Calculated properties

r²SCAN gives a (011) slab of orthorhombic Er3Cu4Ge4 [No. 71] (remark: on (011), nearest to Ge) a r²SCAN co-adsorption energy of adjacent H2 fragments of -0.31 eV.